compound	symmetry	functional	total magnetic moment per atom [μB per atom]
Cs2SnI3Br3	R3m	r2SCAN+rVV10	0.00